Simulation summary

r2SCAN meta-GGA predicts that AlCrRhO6 [P42nm] (at 300 K) has a lattice thermal conductivity within one 100 nm grain (a) of 10 W/(m K), a lattice thermal conductivity within one 100 nm grain (b) of 10 W/(m K) and a lattice thermal conductivity within one 100 nm grain (c) of 12 W/(m K).

vdW-DF3-opt2 predicts that BSb [F-43m] has a calculated least direct gap of 2.53 eV.

Measurements on RhTe2 (C2, Pa-3) find a superconducting temperature of 1.51 K. r2SCAN meta-GGA predicts that 1T-RhTe2 [P-3m1] has an electron phonon coupling lambda of 0.85, a three lowest branches share of lambda of 68 %, a superconducting temperature of 3.9 K, a superconducting temperature anisotropic of 4.1 K, a superconducting temperature by McMillan's formula of 4.3 K and a superconducting temperature by Allen and Dynes formula of 4.5 K.

r²SCAN+rVV10 gives TlH2SCl [Pmma] an energy above hull of 51 meV/atom, a cohesive energy of 2.82 eV/atom, a density of 3.97 g/cm³ and a formation energy with spin-orbit coupling of -0.504 eV/atom.

HSE06 hybrid DFT gives O 1s in Sr3YRhO6 [R-3c] a binding energy from the valence band top of 527.28 eV.

r²SCAN+SOC gives electrons in Bi3InSe6 [R3m] (remark: The undoped crystal's own electrons and holes change the coefficient by 10 μV/K or more up to 10¹⁹ per cm³ at 600 K and up to 10¹⁹ at 900 K, and the second set's often at heavier doping and lower temperature too. Those values hang on the gap, and on giving electrons and holes the same relaxation time. r2SCAN usually makes a gap too narrow. HSE06 gives these bands a gap of 0.29 eV) a highest power factor over relaxation time (300 K) of 2.0 ×10¹⁰ W/(m K² s), a highest power factor over relaxation time (600 K) of 7.6 ×10¹⁰ W/(m K² s) and a highest power factor over relaxation time (900 K) of 17 ×10¹⁰ W/(m K² s).

r2SCAN meta-GGA predicts that Nb7B6C3 [Cmmm] has a resistivity times mean free path along worst axis of 52.3 ×10⁻¹⁶ Ω m².

anisotropic Eliashberg theory in r²SCAN predicts that Ti5CN4 [I4/m] (spin-orbit: if heavy) has a superconducting temperature by anisotropic Eliashberg theory in r2SCAN, with any correction for spin-orbit coupling of 6.6 K.

DFT (PBEsol) gives CsAgMgTe2 [I-4m2] (+3% uniaxial strain along [100], other dimensions held) a lowest optical phonon at the zone centre (negative if imaginary) of 40.98 cm⁻¹, a mean electronic relative permittivity of 6.252 and a long-wavelength refractive index (mean over directions) of 2.500.

HSE06 hybrid DFT predicts that SrCaCr(PO4)2 [P-1] has an electronic permittivity of 2.89, a refractive index of 1.70, a birefringence of 0.046, a reflectance below the gap of 0.067 and an electronic polarisability of 15.2 Å³ per formula unit.

r²SCAN+rVV10 predicts that AgBi4Te7 [P-3m1] has a density of 7.73 g/cm³, an energy above competing phases of 28 meV/atom, a cohesive energy of 2.78 eV/atom and a states at Fermi level of 0.56 per eV per atom.

r2SCAN meta-GGA gives Au8InGa2 [C2/m] an absorption of a small sphere in water (400 to 700 nm) of 15 μm²/μm³ and an absorption of a small sphere in water (700 to 1350 nm) of 3.0 μm²/μm³.

r²SCAN+SOC predicts that WMo3Te6Se2 [P-6m2] (remark: The undoped crystal's own electrons and holes change the coefficient by 10 μV/K or more up to 10¹⁹ per cm³ at 600 K and up to 10²⁰ at 900 K, and the second set's often at heavier doping and lower temperature too. Those values, of which some even have their sign reversed, hang on the gap, and on giving electrons and holes the same relaxation time. r2SCAN usually makes a gap too narrow) has a undoped Seebeck coefficient (300 K) of -276 μV/K, a undoped Seebeck coefficient (600 K) of -179 μV/K and a undoped Seebeck coefficient (900 K) of -141 μV/K.

r²SCAN+rVV10 gives the K2MgH4(001) [I4/mmm]/La2Si2O7(001) [P21/c] interface a work of separation of 0.67 J/m², a shortest distance across of 2.57 Å and an interface dipole of -1.26 eV.

HSE06+SOC predicts that BaCaMgBi2 [Cmc21] has a undoped Seebeck coefficient with scattering by density of states (300 K) of 174 μV/K, a undoped Seebeck coefficient with scattering by density of states (600 K) of 78 μV/K and a undoped Seebeck coefficient with scattering by density of states (900 K) of 40 μV/K.

r2SCAN meta-GGA predicts that CaSbO2I [Cmcm] has an energy above hull of 0.0 meV/atom, a cohesive energy of 4.33 eV/atom, a density of 5.17 g/cm³ and a formation energy with spin-orbit coupling of -2.008 eV/atom.

r²SCAN+rVV10 gives Te0.66Sb0.34 glass (remark: a learned potential made the glass) a mean Born charge (Sb) of 3.99 e and a mean Born charge (Te) of -2.05 e.

r2SCAN meta-GGA gives Cs2Rb(CO3)2 [C2/m] a calculated band gap of 0.0 eV.

HSE06 hybrid DFT gives Mg2Mn3O8 [R3m] a calculated band gap of 3.2 eV.

r2SCAN meta-GGA predicts that La2Au5Si3 [Ibam] has a field gradient Vzz (La) of -1.87 ×10²¹ V/m², a field gradient's asymmetry (La) of 0.86, a quadrupole coupling size (La) of 9.31 MHz and a highest NQR line (La) of 1.84 MHz.

r²SCAN with HSE06 band edges predicts that V_C in B2CS [I-42d] (remark: further charges may be stable) has a zero phonon line (hole capture at charge +1) of 1.14 eV, a relaxation energy (hole capture at charge +1) of 0.36 eV, a mean phonon energy (hole capture at charge +1) of 68 meV, a lower bound on the Huang Rhys factor (hole capture at charge +1) of 5.3, a classical barrier to nonradiative capture (hole capture at charge +1) of 0.42 eV and an emission peak if radiative (hole capture at charge +1) of 0.78 eV.

r2SCAN meta-GGA gives CeBiPuO2 [I4mm] a mean Bader basin volume (Ce) of 19.4 Å³, a mean Bader basin volume (Bi) of 41.7 Å³, a mean Bader basin volume (Pu) of 20.2 Å³ and a mean Bader basin volume (O) of 12.6 Å³.

r²SCAN+rVV10 predicts that CrTiSe4 [P2/m] has a magnetisation of 0.22 T and a spin polarisation at Fermi level of 48 %.

r2SCAN meta-GGA predicts that LiSr2Si3 [Fddd] (remark: metallic, and in good metals electrons carry most of the heat) has a bulk over shear modulus of 1.26, a longitudinal sound speed of 5.66 km/s, a transverse sound speed of 3.52 km/s, a mean sound speed of 3.88 km/s, a Debye temperature of 400 K and a minimum lattice thermal conductivity of 0.85 W/(m K).